Within PET-OMAD-S (machine-learned potential), D022 TaAl3 [I4/mmm, no. 139] is found to have a mean linear thermal expansion coefficient at 300 K of 13.31 10⁻⁶/K, a mean Grüneisen parameter at 300 K of 2.111, a heat capacity at constant pressure at 300 K of 90.80 J/(mol K) and an entropy at 298.15 K of 100.40 J/(mol K). As measured, it has a linear thermal expansion coefficient of 11.7 10⁻⁶/K.